Simulation summary

PET-OMAD-S (machine-learned potential) predicts that Cd6SSe2Te3 in Cm has a cell volume (Z = 2) of 730.9 Å³.